{"formula": "tetragonal VW8Os", "sg": "I4/mmm, no. 139", "xc": "DFT (r2SCAN)", "unit-cell volume (40 atoms) [Å³]": 618.4, "volume per atom [Å³]": 15.46}
{"formula": "rhombohedral Sc2Zr2NS3", "sg": "R3m, no. 160", "xc": "DFT (r2SCAN)", "volume of the unit cell (hexagonal axes) [Å³]": 387.8, "number of formula units Z": 3}
{"formula": "orthorhombic TiCrAs", "sg": "Pnma, no. 62", "xc": "DFT (r2SCAN)", "unit cell volume (Z = 4) [Å³]": 179.4}
{"formula": "CaMn4O8", "sg": "P21/c", "xc": "r2SCAN+U", "cell volume (52 atoms) [Å³]": 568.9}
{"formula": "monoclinic MnFe6Al3", "sg": "P21/m, no. 11", "xc": "DFT (r2SCAN)", "conventional cell volume [Å³]": 250.6, "number of atoms in the cell": 20}
{"formula": "trigonal TaFeAl2", "sg": "P3m1, no. 156", "xc": "DFT (r2SCAN)", "cell volume V (12 atoms) [Å³]": 175.1, "volume per atom [Å³]": 14.59}
{"formula": "tetragonal AuPt", "sg": "P4/mmm, no. 123", "xc": "DFT (PBEsol)", "unit cell volume (2 atoms) [Å³]": 31.89, "volume per atom [Å³]": 15.94}
{"formula": "monoclinic Mg2SnPbS2Se2", "sg": "Cm, no. 8", "xc": "DFT (PBEsol)", "cell volume V [Å³]": 360.2, "number of atoms in the cell": 16}
{"formula": "CuTiSnS4", "sg": "Imma", "xc": "DFT (r2SCAN)", "cell volume V (Z = 4) [Å³]": 547.1, "volume per atom [Å³]": 19.54}
{"formula": "CsCl-type TiRu", "xc": "vdW-DF-cx", "unit cell volume [Å³]": 28.37, "number of formula units Z": 1}
{"formula": "orthorhombic BaCaPbBi", "sg": "Pmmm, no. 47", "xc": "r2SCAN+SOC", "cell volume [Å³]": 140.2, "number of formula units Z": 1}
{"formula": "Zr21S8", "sg": "I4/m", "xc": "DFT (r2SCAN)", "volume of the unit cell (58 atoms) [Å³]": 1148}
{"formula": "orthorhombic TlGaO2", "sg": "Ima2, no. 46", "xc": "hybrid DFT (HSE06)", "volume of the conventional unit cell [Å³]": 254.6, "number of atoms in the cell": 16}
{"formula": "hafnium indium carbide MAX phase", "xc": "PET-OMat-S (machine-learned potential)", "unit cell volume [Å³]": 142.2, "number of atoms in the cell": 8, "volume per atom [Å³]": 17.77}
{"formula": "tetragonal La3Si2N3O4", "sg": "I-4m2, no. 119", "xc": "MACE-MPA-0 (machine-learned potential)", "conventional cell volume [Å³]": 288.9, "number of formula units Z": 2, "volume per atom [Å³]": 12.04}
{"formula": "monoclinic La2Fe13Si4", "sg": "C2/m, no. 12", "xc": "DFT (PBE)", "cell volume [Å³]": 522.5, "number of formula units Z": 2}
{"formula": "tetragonal CsLi2F3", "sg": "I4/mmm, no. 139", "xc": "r2SCAN+SOC", "unit-cell volume [Å³]": 161.2, "number of atoms in the cell": 12}
{"formula": "Sr4Ga5Al3O16", "sg": "P1", "xc": "DFT (r2SCAN)", "conventional cell volume (28 atoms) [Å³]": 397.3}
{"formula": "tetragonal Sc4CS3", "sg": "I4/mmm, no. 139", "xc": "DFT (r2SCAN)", "conventional cell volume (16 atoms) [Å³]": 265.9}
{"formula": "cubic perovskite YRh3B", "xc": "r2SCAN+rVV10", "cell volume [Å³]": 72.10, "number of atoms in the cell": 5, "volume per atom [Å³]": 14.42}
{"formula": "orthorhombic V2RuPt", "sg": "Cmmm, no. 65", "xc": "DFT (r2SCAN)", "volume of the unit cell [Å³]": 220.8, "number of formula units Z": 4}
{"formula": "trigonal Mg4V2O9", "sg": "P-3c1, no. 165", "xc": "r2SCAN+U", "unit cell volume (Z = 2) [Å³]": 297.3}
{"formula": "hexagonal LaRu3Si2", "sg": "P6/mmm, no. 191", "xc": "DFT (PBE)", "unit cell volume [Å³]": 101.2, "number of formula units Z": 1}
{"formula": "monoclinic Hf2N2O", "sg": "P21/m, no. 11", "xc": "SevenNet-l3i5 (machine-learned potential)", "unit-cell volume [Å³]": 125.1, "number of formula units Z": 2, "volume per atom [Å³]": 12.51}